Calculated properties

According to LDA, RhIrMnV (Pmmm) (+4.5% biaxial strain in the (001) plane) (remark: doubtful) has a magnetocrystalline anisotropy energy density (positive for an easy axis) of -2.248 MJ/m³.